Calculated properties

Within PBE+D3(BJ), MoWS4 (space group P21/m) is found to have a volume of the unit cell of 211.1 Å³, a number of formula units Z of 2 and a volume per atom of 17.59 Å³.
Within DFT (r2SCAN), Sn2HfO4 (space group P42/mbc) is found to have a cell volume V of 481.9 Å³, a number of atoms in the cell of 28 and a volume per atom of 17.21 Å³.
TaNa2CsSe2S2 (space group Fmm2) was studied in hybrid DFT (HSE06), where its unit cell volume (32 atoms) equals 1008 Å³.
VHfMg2 (space group P4/nmm) was studied in DFT (r2SCAN), where its volume of the unit cell equals 160.6 Å³, its number of atoms in the cell equals 8 and its volume per atom equals 20.08 Å³.
Within WC, CaSb2 (space group P21/m) (remark: doubtful) is found to have a unit cell volume of 166.5 Å³ and a number of atoms in the cell of 6.
PrNi5 (space group P6/mmm) was studied in rev-vdW-DF2, where its unit cell volume equals 83.76 Å³, its number of atoms in the cell equals 6 and its volume per atom equals 13.96 Å³.
Sc3MgO (space group Cmcm) was studied in SevenNet-l3i5 (machine-learned potential) (remark: doubtful: it relaxed to a cell whose proportions differ from the given one's by over 8%), where its unit-cell volume (Z = 4) equals 367.0 Å³.
Within PBE+D4, Rb3K3Ag2O2 (space group P-4m2) is found to have a volume of the conventional unit cell of 332.9 Å³ and a number of formula units Z of 1.
InPd2Y2 (space group P4/mbm) was studied in DFT (r2SCAN), where its volume of the conventional unit cell equals 219.8 Å³, its number of formula units Z equals 2 and its volume per atom equals 21.98 Å³.
Within DFT-PBEsol, CoNi2Cu (space group R-3m) is found to have a unit cell volume (hexagonal axes) of 127.1 Å³, a number of atoms in the cell of 12 and a volume per atom of 10.59 Å³.
Cr2Ba3SbO9 (space group Ama2) was studied in r²SCAN+U, where its cell volume V equals 799.2 Å³ and its number of atoms in the cell equals 60.
Within GFN1-xTB (tight binding), ordered Hf0.25Ti0.75N (space group R-3m) is found to have a cell volume (hexagonal axes) of 226.0 Å³ and a number of atoms in the cell of 24.
Within optPBE-vdW, TiInF6 (space group R-3m) is found to have a unit cell volume (hexagonal axes) of 309.2 Å³ and a number of formula units Z of 3.
V26Nb27YC54 (space group P-3m1) was studied in DFT-PBEsol, where its unit-cell volume equals 1081 Å³ and its number of formula units Z equals 1.
Within DFT (r2SCAN), ScSbRu2O6 (space group C2/m) is found to have a unit cell volume (20 atoms) of 231.3 Å³.
MgCdTeSe (space group P4/mmm) was studied in PET-OMat-S (machine-learned potential), where its volume of the conventional unit cell (4 atoms) equals 101.2 Å³.